Computed values

HSE run on wurtzite AlN (space group P63mc), O on N's site next to Zr on Al's site finished: binding energy (positive if they attract) (O_N(+1) + Zr_Al(+1) → O_N–Zr_Al(+2)) = -0.55 eV, binding energy (positive if they attract) (O_N(+1) + Zr_Al(0) → O_N–Zr_Al(+1)) = 0.43 eV, binding energy (positive if they attract) (O_N(+1) + Zr_Al(-1) → O_N–Zr_Al(0)) = 1.24 eV, binding energy (positive if they attract) (O_N(-1) + Zr_Al(0) → O_N–Zr_Al(-1)) = 1.57 eV, binding energy (positive if they attract) (O_N(-1) + Zr_Al(-1) → O_N–Zr_Al(-2)) = 1.47 eV
HSE run on gallium mononitride (GaN), Li-Zn pair (LiGa–ZnGa) (remark: the host may rearrange around Li_Ga–Zn_Ga(0)) finished: binding energy (positive if they attract) (between neutral defects) = 0.96 eV
HSE run on Si2N2O (space group Cmc21), F on O's site next to a vacancy of Si (remark: F_O–v_Si(-3) may not be converged; v_Si(-4) may not be converged; v_Si can rearrange into a lower defect) finished: binding energy (positive if they attract) (Fermi level at the conduction band's bottom) = 0.12 eV
r²SCAN run on elemental silicon (Si), Te-C pair (Te_Si–C_i) finished: binding energy (positive if they attract) (Te_Si(+2) + C_i(0) → Te_Si–C_i(+2)) = 0.82 eV